Simulation summary

With DFT-HSE06, we obtain for Mg3Nb2O8 (No. 12) a theoretical smallest direct gap of 6.066 eV and a median ħω of optical transitions of 9.982 eV.

With DFT-HSE06, we obtain for Sr4Bi2O (No. 107) a theoretical smallest direct gap of 1.606 eV.

Calculations on C6H9N3S2 (No. 4) (-3% biaxial strain in the (001) plane) with OFR2 yield a theoretical smallest direct gap of 1.776 eV.

With DD-RSH-CAM, we obtain for K4Cu2AsSb (Amm2) (-1% uniaxial strain along [100]) a theoretical smallest direct gap of 2.208 eV.

Calculations on BiTlF6 (No. 148) with DFT-r2SCAN yield a theoretical smallest direct gap of 3.483 eV.

With DD-r²SCANH+SOC, we obtain for C5H3BrN2O2 (P1) (at 4 GPa) a theoretical smallest direct gap of 4.204 eV and a median ħω of optical transitions of 9.466 eV.

Calculations on SrAsH (P21/m) with QSGW yield a theoretical smallest direct gap of 2.114 eV.

Calculations on potassium hexafluoropalladate(IV) (No. 164) with DFT-HSE06 yield a theoretical smallest direct gap of 4.565 eV.

With HISS+SOC, we obtain for Si3GeO8 (No. 148) a theoretical smallest direct gap of 6.079 eV.

With HISS, we obtain for RbNaH2I4 (I222) a theoretical smallest direct gap of 4.935 eV and an orientationally averaged effective hole mass (harmonic average) of 0.830 m0.

With rev-vdW-DF2, we obtain for RbLiSe (No. 129) (on the lattice of KLiSe) a theoretical smallest direct gap of 2.721 eV.

Calculations on indium vanadate-V with GW (G0W0 from r²SCAN) yield a theoretical smallest direct gap of 2.998 eV.

With mTASK, we obtain for the (010) surface of YAlN2 (Pna21) (3.5 Å film) (remark: doubtful) a theoretical smallest direct gap of 3.071 eV.

With DFT-PBEsol, we obtain for CdHgS2 (No. 5) (+2.4% biaxial strain in the (010) plane) a theoretical smallest direct gap of 0.748 eV.

Calculations on AsS2 (No. 12) (on the lattice of SbS2) with DFT (LDA) yield a theoretical smallest direct gap of 1.175 eV.

Calculations on C20H12F2N4O4 (Cc) with r²SCAN+D3(BJ) (remark: doubtful: the cells may differ in a second way, such as a distortion that only some of them made, so their differences needn't come from the stated change) yield a theoretical smallest direct gap of 1.528 eV.